First-principles data

BiIn$_3$Te$_6$ [P2$_1$/m] by r2SCAN+rVV10 => electric field gradient V$_{zz}$ at Bi -31.4 ×10²¹ V/m², bismuth electric field gradient (EFG) asymmetry parameter 0.10, Bi quadrupolar coupling constant C$_Q$ (absolute value) 321 MHz, maximum bismuth nuclear quadrupole resonance (NQR) frequency 53.4 MHz
glassy Ge$_{12}$Sb$_{11}$Te$_{77}$ by r2SCAN+rVV10 (remark: a learned potential made the glass) => density ρ 5.657 g/cm3, modulus of elasticity 19.843 GPa, mean coordination number (MCN) 2.594, avg. bond length 2.804 Å, formation energy per atom 0.065 eV per atom